Simulation summary

Task: estimate the r2SCAN result for rhombohedral Au$_{9}$Sr$_{2}$Ba (R-3m, no. 166).
Answer: plasma energy ħω_p 3.78 eV, rms band velocity at the Fermi level 5.23 ×10⁵ m/s, ρ$_{0}$ × λ 20.6 ×10⁻¹⁶ Ω m², lowest Drude plasma frequency 3.65 eV, largest principal plasma frequency 4.01 eV and best-axis ρλ 19.8 ×10⁻¹⁶ Ω m²

Task: estimate the r²SCAN+rVV10 result for amorphous Hf$_{0.74}$Si$_{0.19}$Al$_{0.07}$O$_{x}$N$_{y}$ (N/(N+O) = 0.48) (remark: a learned potential made the glass).
Answer: Cahill-Pohl lower limit to the thermal conductivity at 300 K 0.98 W/(m·K), κ$_{min}$ (Cahill-Pohl, high-T limit) 1.1 W/(m·K), longitudinal sound velocity v$_{l}$ 5.19 km/s and shear sound velocity 2.74 km/s

Task: estimate the r2SCAN result for Sc2IrGa (P4/mmm).
Answer: Sc 3d PDOS at E$_{F}$ (states/eV/Sc atom) 0.44, Ir 5d PDOS at E$_{F}$ (states/eV/Ir atom) 0.27, Ga 4s PDOS at E$_{F}$ (states/eV/Ga atom) 0.044 and Ga 4p PDOS at E$_{F}$ (states/eV/Ga atom) 0.19

Task: estimate the r²SCAN + spin-orbit coupling result for conduction electrons in trigonal ordered Hg$_{0.5}$Cd$_{0.5}$Te (P3m1, no. 156) (remark: The undoped crystal's own electrons and holes change the coefficient by 10 μV/K or more up to 10¹⁸ per cm³ at 600 K and up to 10¹⁹ at 900 K, and the second set's often at heavier doping and lower temperature too. Those values hang on the gap, and on giving electrons and holes the same relaxation time. r2SCAN usually makes a gap too narrow. HSE06 gives these bands a gap of 0.34 eV).
Answer: maximum S²σ/τ at 300 K 0.49 ×10¹⁰ W/(m K² s), maximum S²σ/τ at 600 K 1.8 ×10¹⁰ W/(m K² s) and maximum S²σ/τ at 900 K 3.8 ×10¹⁰ W/(m K² s)